DFT results

Crystal  Space group  System  Theory  Result
LiRuIn₂ (111) surface  Fm3̄m, #225  top layer a half-occupied layer of Li, then In  r²SCAN  out-of-plane displacement of outer lithium atoms (positive away from the slab centre) -0.04 angstrom
SrZn₂F₆ (201̄) surface  C2/m, #12  top layer F, then Zn, from the bulk band edges  HSE06  surface electron affinity χ 2.55 eV